First-principles data

1. CoAlTeO6 (space group C2/c): r2SCAN+U electrons per atom (filled shells, Co 3d) 6.7, band centre from the valence band top (filled shells, Co 3d) -4.91 eV, electrons per atom (filled shells, Al 3p) 0.6, band centre from the valence band top (filled shells, Al 3p) -4.07 eV, electrons per atom (filled shells, Te 5s) 0.7, band centre from the valence band top (filled shells, Te 5s) -9.69 eV
2. AgFe(CO3)2 (space group R-3): r2SCAN+U shifted to the HSE06 gap theoretical onset above band gap 0.06 eV, onset of direct absorption at 10 per μm 2.75 eV, direct absorption at 589 nm 0.00 per μm, efficiency of an ideal solar cell 0.5 μm thick by direct absorption 7.6 %
3. Ba2AuSi3 (space group Fddd): r2SCAN meta-GGA resistivity times mean free path along worst axis 253 ×10⁻¹⁶ Ω m²
4. Ca3Mg5 (space group Cmmm): r2SCAN meta-GGA reflectance (450 nm) 66 %, reflectance (550 nm) 70 %, reflectance (633 nm) 71 %, reflectance (650 nm) 72 %
5. wolframite NiWO4: PBEsol+SOC (remark: not the ground state) net moment 0.33 μB/atom
6. Li3Cr2TiO6 (space group P-1): r2SCAN+U shifted to the HSE06 gap refractive index at 589 nm (at 37° from b) 2.00, refractive index at 589 nm (at 53° from a) 2.23, refractive index at 589 nm (at 37° from a) 2.33
7. ordered In0.125Ga0.125Al0.75Sb (space group Cm): r2SCAN meta-GGA energy of formation -0.23 eV/atom
8. Cs2NaInBi2 (space group Ibam): r2SCAN+rVV10 shear modulus 7.5 GPa, Young's modulus 19.6 GPa, Poisson ratio 0.30, density 5.61 g/cm³, hydrostatic bulk modulus 16.7 GPa, universal anisotropy index 2.0